crystal  method  phonon-limited resistivity at 300 K [μΩ cm]  phonon-limited mean free path of electrons at 300 K [nm]
Heusler MnRh2Ge  phonons alone in PBEsol, with the spins held in order, at 300 K  23.58  7.9
L10 PdNi  phonons alone in PBEsol, with the spins held in order, at 300 K  2.86  49.9